Calculated properties

BaAlGeH (space group P3m1), -2% biaxial strain parallel to (0001) by LDA (VWN) → calculated band gap Eg 0.8 eV